First-principles data

1. (120) yttrium orthoaluminate surface (Pnma): DFT (r2SCAN) surface energy γ 1.82 J/m²
2. (101) Sr2BiGaO6 surface (I4/m), terminated by a half layer of Ga over O: DFT (r2SCAN) surface energy γ 1.22 J/m²
3. (100) melilite-type Na2LiBe2F7 surface, terminated by F over Na: DFT (r2SCAN) surface energy γ 0.56 J/m²
4. (103) TaRu2 surface (I4/mmm): DFT (r2SCAN) surface energy γ 2.37 J/m²
5. (010) Y2Zn3 surface (Immm): DFT (r2SCAN) surface energy γ 1.18 J/m²
6. (001) ZrVMo surface (Imma): DFT (r2SCAN) surface energy γ 2.47 J/m²
7. La12IrIn4 (Im-3m), (411) surface: DFT (r2SCAN) (remark: perhaps lowered by a distortion) surface energy γ 0.82 J/m²
8. BaAl2Te4 (P4/nbm), (110) surface, ending in half a plane of Ba over Te: r2SCAN+rVV10 surface energy γ 0.44 J/m²
9. (100) delta-NiIn surface (Pm-3m), terminated by a half layer of Ni over In: DFT (r2SCAN) surface energy γ 1.52 J/m²
10. HfTi2O6 (C2/m), (10-1) surface: DFT (r2SCAN) surface energy γ 0.92 J/m²
11. (100) Hf5C4N surface (C2/m), 4.7 Å thick film: DFT (PBEsol) surface energy γ 4.44 J/m²
12. (010) calcium pyrotantalate surface (Cmc2_1), terminated by CaO over O: DFT (r2SCAN) surface energy γ 0.64 J/m²
13. (01-12) Y2CS surface (R-3m), terminated by Y over CS: DFT (r2SCAN) (remark: The ionisation energy lies outside the usual range, so it may be wrong) surface energy γ 1.86 J/m²
14. (112) manganese monoxide surface (I-4m2): DFT (r2SCAN) surface energy γ 1.09 J/m²
15. (100) CaRhPtGa2 surface (P4/nmm), 4.2 Å thick film: hybrid DFT (HSE06) (remark: doubtful: it includes the strain energy of another functional's geometry) surface energy γ 1.24 J/m²
16. (0001) Mg2NbRh3 surface (P-3m1), terminated by a half layer of Rh over Mg: DFT (r2SCAN) surface energy γ 1.81 J/m²